1. Sc4GaN5 [Immm]: r2SCAN E_form -1.76 eV atom⁻¹
2. Pt2SrZr2 [I4/mmm, No. 139], neutral platinum interstitial, supercell of 25 atoms: optB88-vdW electronic density of states near the Fermi level (within about 0.4 eV) 0.567 states/eV per atom
3. Ti2AlC (0001) (P6_3/mmc) deposited on MgO (100) (Fm-3m): r2SCAN+rVV10 d_min (film–substrate) 2.39 Å, interface dipole potential step ΔV 2.84 eV
4. AlFe4Y4 [C2/m, No. 12]: r2SCAN G 30.7 GPa, elastic modulus (E) 80.1 GPa, transverse contraction ratio 0.30, crystallographic density Dx 5.33 g/cc, B 67.2 GPa, A^U 0.67
5. AsGa [I4mm, No. 107]: GAM lowest zone-centre optic mode frequency (negative when imaginary) 114.6 cm-1
6. BGaO4Zn [Pnma, No. 62], carriers: electrons: HSE06 with spin-orbit coupling where it matters average electron effective mass 0.38 m_e
7. K2VF5·H2O [C2/c, No. 15]: r2SCAN+SOC total spin magnetisation (μ₀M_spin) 0.16 T
8. Ba3Ca3Sr8 [C2/m, No. 12]: r2SCAN Ba 5p orbital occupancy per atom 6.0, mean energy of the filled barium 5p states measured from the Fermi level -14.71 eV
9. CuIr2La2 [C2/c, No. 15]: r2SCAN principal component of the electric field gradient at the lanthanum site 11.9 ×10²¹ V/m², η of the EFG at La 0.72, absolute value of eQV_zz/h at the lanthanum nucleus 59.4 MHz, highest pure quadrupole resonance frequency of lanthanum 12.0 MHz, principal component of the electric field gradient at the copper site -4.85 ×10²¹ V/m², η of the EFG at Cu 0.32
10. RhPd8Ag2 [C2/m]: r2SCAN Rh local moment 1.37 μB
11. Bi2Ca2Se5 [P-3m1, No. 164]: r2SCAN+rVV10 heat capacity per unit mass at constant volume and 298 K 0.243 J g⁻¹ K⁻¹
12. O13Sr5Ti5 [P-1, No. 2]: r2SCAN+U E_above_hull 62 meV atom⁻¹, crystallographic density Dx 4.85 g/cc